When ordered In0.5Ga0.5S0.5Te0.5 (space group #6) is calculated with AM05, the mean electron mass is 0.24 m_e.

We ran r2SCAN+U+rVV10 on TlMgTiCl6 (space group Cc) and found that its mean electron mass is 11.00 m_e.

We ran PBEsol on Pb7SSe5Te (space group #160) (remark: doubtful: the gap is so narrow that the bands may be inverted) and found that its mean electron mass is 0.11 m_e.

We ran mBJ on AgCdRbSe2 (space group #119) and found that its mean electron mass is 0.28 m_e.

When CsBi(SeO4)2 (space group R-3) is calculated with r2SCAN, the mean electron mass is 0.70 m_e.

We ran PBEsol on FeHf2KO6 (space group #38) (remark: not the ground state; doubtful) and found that its mean electron mass is 4.30 m_e.

When Ba3In2O9W (space group #164) is calculated with r2SCAN, the mean electron mass is 2.40 m_e.

We ran r2SCAN+rVV10 on Br6CsTl5 (space group #12) and found that its mean electron mass is 0.47 m_e.

We ran PBEsol+D3(BJ) on Br3CsK2 (space group #71) and found that its mean electron mass is 0.38 m_e.

We ran r2SCAN+rVV10 on AgC2F6O6S2 (space group #2) and found that its mean electron mass is 6.60 m_e.

When CoMn5(PO4)6 (space group P1) is calculated with r2SCAN+U, the mean electron mass is 2.80 m_e.

When BaLa7Mg5Nb3O24 (space group #1) is calculated with r2SCAN, the mean electron mass is 9.20 m_e.

When CoCuO3 (space group #148) is calculated with r2SCAN+U, the mean electron mass is 6.10 m_e.

When As4Te3S3 (space group Cm) (+2.4% biaxial strain in the (001) plane, other dimensions held) is calculated with rev-vdW-DF2, the mean electron mass is 0.22 m_e.

When BaSrZrPdO6 (space group F-43m) is calculated with r2SCAN (remark: doubtful), the mean electron mass is 0.38 m_e.

When AgIrS2 (space group #166) is calculated with LDA, the mean electron mass is 0.29 m_e.

When C11H20PPd (space group #2) is calculated with r2SCAN+rVV10, the mean electron mass is 4.50 m_e.

We ran PBEsol on Mg4PbS2Se2Te (space group #8) and found that its mean electron mass is 0.44 m_e.

We ran r2SCAN on CeNa2PmS4 (space group #10) and found that its mean electron mass is 0.86 m_e.

When S5Se5Sn4Ti (space group #8) is calculated with HSE03, the mean electron mass is 1.57 m_e.

We ran OFR2 on KH3N3C3O3Cl (space group R3m) (remark: doubtful) and found that its mean electron mass is 6.95 m_e.

When As2CuLiSr2 (space group #187) is calculated with r2SCAN, the mean electron mass is 0.58 m_e.

When ordered Zn0.3Hg0.1Cd0.6S0.2Te0.8 (space group #1) is calculated with r2SCAN, the mean electron mass is 0.09 m_e.

We ran PBEsol on SrBi2SnO6 (space group R3) and found that its mean electron mass is 1.20 m_e.